Compound	Symmetry	Case	Method	Remark	Result
β-BaHf(PO<sub>4</sub>)<sub>2</sub>	-	free holes	HSE06 + SOC	The holes are so heavy that they may hop rather than move in bands, which the calculation assumes	Seebeck coefficient at 600 K (doping 1e+18 per cm³) 858 μV/K; Seebeck coefficient at 600 K (doping 1e+19 per cm³) 659 μV/K; Seebeck coefficient at 600 K (doping 1e+20 per cm³) 461 μV/K; Seebeck coefficient at 600 K (doping 1e+21 per cm³) 262 μV/K
Rb3PdO2	Pnnm	-	HSE06 hybrid DFT	-	calculated least direct gap 1.89 eV
TlMgNpBr6	P-31c	-	r2SCAN+U	-	field gradient Vzz (Tl) -1.85 ×10²¹ V/m²; field gradient's asymmetry (Tl) 0.50; field gradient Vzz (Mg) -0.108 ×10²¹ V/m²; field gradient's asymmetry (Mg) 0.03; quadrupole coupling size (Mg) 0.521 MHz; highest NQR line (Mg) 0.156 MHz
Mg<sub>2</sub>RhCu<sub>2</sub>	R-3m, rhombohedral	-	r2SCAN meta-GGA	-	resistivity times mean free path along worst axis 10.9 ×10⁻¹⁶ Ω m²
Mg<sub>2</sub>Y<sub>2</sub>Ag<sub>3</sub>Au	I4mm, tetragonal	-	PET-OMAD-S (machine-learned potential)	-	formation energy -0.40 eV per atom
Ta2Se2S	P21/m	-	r2SCAN meta-GGA	-	shear modulus 53.1 GPa; Young's modulus 132 GPa; Poisson ratio 0.24; density 9.38 g/cm³; hydrostatic bulk modulus 81.5 GPa; universal anisotropy index 0.44
Ca<sub>3</sub>LaHfTa<sub>3</sub>O<sub>14</sub>	R-3m, rhombohedral	-	HSE06 hybrid DFT	-	net magnetic moment 0.00 μB per atom
Na<sub>2</sub>In<sub>2</sub>(HPO<sub>4</sub>)<sub>4</sub>·H<sub>2</sub>O	P-1, triclinic	-	r2SCAN meta-GGA	-	electron density of states mass 0.50 m_e; effective density of conduction states at 300 K 9e+18 per cm³; distance to the next conduction band 1.30 eV; hole mass 11 m_e; hole density of states mass 10 m_e; effective density of valence states at 300 K 7.9e+20 per cm³
kagome Fe<sub>3</sub>Sn<sub>2</sub>	-	La at infinite dilution	r2SCAN meta-GGA	it replaces Sn; with a chemical potential of 0.0 eV for the replaced atom	heat of solution from its element -0.22 eV
hexagonal WSe<sub>2</sub>(0001)/hexagonal CdSe(0001)A interface	-	-	r2SCAN+rVV10	-	work of separation 0.33 J/m²; shortest distance across 3.28 Å; interface dipole -0.32 eV
In<sub>4</sub>SiS<sub>3</sub>	P2/c, monoclinic	-	HISS+SOC	-	density of states within about 0.4 eV of the Fermi level 0.196 states/eV per atom
Ba<sub>3</sub>PtO<sub>4</sub>	I4/mmm, tetragonal	under biaxial strain of +1% in the (001) plane	HSE06 hybrid DFT	-	lowest optical phonon at the zone centre (negative if imaginary) 29.31 cm⁻¹